First-principles data

Crystal, Space group, Method, Result
Yb-In compound YbIn3, Pm-3m, MS2, formation energy -0.43 eV per atom
CdGeTe2, P3m1, DD-RSH-CAM with spin-orbit coupling, theoretical band gap 1.34 eV
Mg6Zn14MoTe3O32, C2, HSE, theoretical band gap with spin-orbit coupling 3.29 eV; energy above competing phases 38 meV/atom
P63mc MoN(10-10) on Fm-3m Ag(100), -, r2SCAN+rVV10, work of separation 1.98 J/m²; shortest distance across 2.17 Å